Simulation summary

Formula; Space group; System; Theory; Remark; Result
Ni8Si2Sb; C2/m; -; r2SCAN meta-GGA; -; "Ni 3d contribution to N(EF) in states per eV per Ni atom 0.69; Si 3p contribution to N(EF) in states per eV per Si atom 0.28; Sb 5s contribution to N(EF) in states per eV per Sb atom 0.13; Sb 5p contribution to N(EF) in states per eV per Sb atom 0.33"
La2ScZrP4 (lanthanum scandium zirconium phosphide); P2/m; -; PET-OMAD-S (machine-learned potential); -; lowest q = 0 optical phonon frequency ν_opt (minus sign if imaginary) 85.99 cm-1
P63/mmc Ru(0001) on Pm-3n Mo3Ga(111); -; -; r2SCAN+rVV10; -; "work of separation per unit area 5.05 J/m^2; minimum interfacial distance 2.51 Å; contact potential 1.16 eV"
NaCu2(SO4)2(OH)·H2O; Cm; -; r2SCAN meta-GGA; -; "minimum hydrogen–oxygen bond distance d_min 0.98 Å; minimum sulfur–oxygen bond distance d_min 1.45 Å; minimum copper–oxygen bond distance d_min 1.93 Å; minimum sodium–oxygen bond distance d_min 2.58 Å"
4H-silicon carbide; -; O substituting for C next to a Si-on-C antisite; HSE06 hybrid DFT; -; "total magnetic moment in charge state +2 0 μ_B; total magnetic moment in charge state 0 0 μ_B"
Zr-Au-In compound ZrAuIn2; P4/mmm; -; optB88-vdW; -; calculated E_gap 0.00 eV
Ca3W2O9 (calcium tungsten oxide); R-3m; -; PET-MAD-S 1.6+D3(BJ) (machine-learned potential); -; lowest q = 0 optical phonon frequency ν_opt (minus sign if imaginary) -148.1 cm-1
HgCdTe2 (mercury cadmium telluride); I-42d; at 300 K; r2SCAN+rVV10; -; "phonon thermal conductivity (κph) 0.66 W/(m K); isotopically pure lattice thermal conductivity 0.67 W/(m K); phonon thermal conductivity κph in grains of size 100 nm 0.50 W/(m K); lattice heat diffusivity 0.57 mm²/s; ρc_v 1.17 MJ/(m³ K); specific-heat-weighted anharmonic phonon linewidth in percent of frequency 5.8"
Li-Pd-Be compound LiPd6Be5; Immm; -; r2SCAN meta-GGA; -; "imaginary dielectric function ε2 (interband only) at 0.5 eV 47; imaginary dielectric function ε2 (interband only) at 0.75 eV 33; imaginary dielectric function ε2 (interband only) at 1 eV 25; imaginary dielectric function ε2 (interband only) at 1.25 eV 19; imaginary dielectric function ε2 (interband only) at 1.5 eV 17; imaginary dielectric function ε2 (interband only) at 2 eV 15"
BaSr3Zr4O12 (barium strontium zirconium oxide); Pm; -; r2SCAN meta-GGA; without LO-TO splitting; highest-frequency Γ mode without LO–TO splitting 791 cm-1
Au2GaGe2 (gold gallium germanide); Cmc2_1; on the lattice of Au2GaSn2; DFT (PBEsol); -; "average nearest-neighbor distance 2.657 Å; average distance from the Ge site to the atoms in its nearest-neighbour shell 2.816 Å"
Al2PtNi2CoMn2; P-4m2; -; r2SCAN meta-GGA; -; "unscreened free-electron (Drude) plasma energy 5.78 eV; smallest eigenvalue of the unscreened plasma frequency tensor 5.54 eV; ħω of the lowest plasmon 16.54 eV; fraction of incident sunlight absorbed by an opaque specimen 43 %; visible light transmittance of a 10 nm film 32 %; spectral width of the hyperbolic regime 0.00 eV"
Ta-Ir-Al compound TaIr2Al5; I4/mmm; -; HSE06 hybrid DFT; -; volume 14.8 Å3/atom
Ca5Ga2Ge5 (calcium gallium germanide); C2/m; -; r2SCAN meta-GGA; -; mean imaginary dielectric constant ε₂ due to interband transitions at wavelengths of 800 to 2500 nm 23
V-W-Cr compound V2W3Cr2; R-3m; -; r2SCAN meta-GGA; -; enthalpy of formation 0.03 eV atom⁻¹
Ca-Rh-Cu compound Ca3RhCu; Pmmn; (001) facet, 19.4 Å film; HSE06 hybrid DFT; doubtful; near-Fermi-level density of states (DOS, window half-width ≈ 0.2 eV) 0.382 states/eV per atom